Task: estimate the DFT-PBEsol result for trigonal InSnCu2 [#164] (P-3m1 site ordering, fraction of unlike pairs = 75%).
Answer: enthalpy of formation -0.02 eV atom⁻¹

Q: What does DFT (r2SCAN) give for monoclinic Ca2AlTiO6 [#12]?
A: The ρ is 3.87 g/cm³.

Q: What does r²SCAN+U give for triclinic ScV3O6 [#1]?
A: The maximum local magnetic moment is 1.52 μB and the volume magnetization μ_0M is 0.00 T.

Task: estimate the r²SCAN+U result for AgNiCoF6 [C2/c].
Answer: 2p orbital population per F atom (occupied states) 5.7 and VBM-referenced center of mass of the occupied F 2p partial DOS -4.33 eV

Q: What does AM05 give for rhombohedral Ag3Au3O4 [#166]?
A: The average volume per atom is 16.0 Å³/atom.

Task: estimate the r²SCAN+rVV10 result for orthorhombic K2PtTeS [#44].
Answer: main component V_zz of the EFG tensor at K 1.05 ×10²¹ V/m², EFG asymmetry parameter η at the K site 0.74, magnitude of the K quadrupole coupling constant 1.54 MHz, K NQR frequency ν_NQR (highest line) 0.836 MHz, main component V_zz of the EFG tensor at Te -35.0 ×10²¹ V/m² and EFG asymmetry parameter η at the Te site 0.33

Q: What does hybrid DFT (HSE06) give for Ta2AsS10 [P21212]?
A: The HSE06 hole DOS mass is 7.03 m_0, the hole Fermi surface complexity factor (HSE06) is 3.5, the hole mass m_h along the lowest-mass direction with the HSE06 hybrid functional is 1.42 m_0, the smallest HSE06 direct gap between the top two valence bands near the band edge is 0.00 eV, the assured N_v*K* for holes (HSE06) is 3.0 and the assured hole DOS mass m_dh calculated with the HSE06 hybrid functional is 5.18 m_0.

Q: What does r²SCAN+U give for inverse spinel Co2MnO4 [#74]?
A: The enthalpy of formation is -1.54 eV atom⁻¹.

Q: What does r²SCAN with HSE06 band edges give for an Al interstitial defect in orthorhombic HfO2 [#29] (remark: further charges may be stable)?
A: The charge-state transition level (3+/+) referenced to the VBM is 4.57 eV, the charge-state transition level (3+/+) under the CBM is 1.51 eV, the charge-state transition level (+/−) referenced to the VBM is 4.95 eV and the charge-state transition level (+/−) under the CBM is 1.13 eV.

Task: estimate the DFT (r2SCAN) result for tetragonal Sr2Mg [#123].
Answer: spectral position of the reflectivity minimum 550 nm and minimum reflectance of the dip 46 %

Task: estimate the r²SCAN+SOC result for orthorhombic Rb2Pt3Te4 [#69].
Answer: hole-band spin splitting 0.00 meV, coefficient α of the SOC-induced valence-band spin splitting 0.00 eV Å, SOC-induced conduction-band spin splitting 0.00 meV and spin-splitting strength α in the conduction band 0.00 eV Å

Task: estimate the r²SCAN+U result for triclinic NiMn2Fe3(PO4)6 [#1].
Answer: 3p orbital population per P atom (occupied states) 1.0, VBM-referenced center of mass of the occupied P 3p partial DOS -5.30 eV, 2p orbital population per O atom (occupied states) 5.1 and VBM-referenced center of mass of the occupied O 2p partial DOS -3.15 eV

When PON (cristobalite-type, I-42d) is measured, the bulk modulus is 83 GPa (298 K, nonhydrostatic compression, Birch-Murnaghan fit spanning a subtle transition at 12-20 GPa, synchrotron X-ray diffraction).
Q: What does DFT (r2SCAN) give for triclinic PON [#1]?
A: The hydrostatic bulk modulus is 52.9 GPa.

Task: estimate the r²SCAN+rVV10 with HSE06 band edges result for Se-site N in monoclinic LaSe2 [#14] (Wyckoff site 4e at 0.5, 0.68, 0.38, growth conditions giving the lowest defect formation energy).
Answer: E_form (E_F at midgap) 3.22 eV

Task: estimate the DFT (r2SCAN) result for triclinic LaSe2F [#2].
Answer: effective LO phonon energy ħω_LO 26 meV

Task: estimate the hybrid DFT (HSE06) result for orthorhombic YScSe3 [#63].
Answer: computed VBM–CBM gap 0.90 eV